DFT results

Formula  Symmetry  Theory  Result
SrMg3In  P21/m  DFT (r2SCAN)  states at the Fermi level per eV per atom of its element (Sr 4d) 0.72; states at the Fermi level per eV per atom of its element (In 5s) 0.028; states at the Fermi level per eV per atom of its element (In 5p) 0.68
BiFeOTe$_{2}$  P1, no. 1  DFT (r2SCAN)  states at the Fermi level per eV per atom of its element (Bi 6s) 0.006; states at the Fermi level per eV per atom of its element (Bi 6p) 0.053; states at the Fermi level per eV per atom of its element (Fe 3d) 0.90; states at the Fermi level per eV per atom of its element (O 2p) 0.033; states at the Fermi level per eV per atom of its element (Te 5s) 0.009; states at the Fermi level per eV per atom of its element (Te 5p) 0.21